Computed values

crystal; symmetry; system; theory; V_Ca hopping barrier E_mig for the easiest percolating pathway [eV]
rhombohedral ordered Sr0.75Ca2.25N2; R-3; ion: Ca, by: vacancy, directions: 1; r²SCAN+U (on a learned potential's structures, which DFT didn't relax again where its forces were small, with any size correction from that potential's own relaxations); 1.10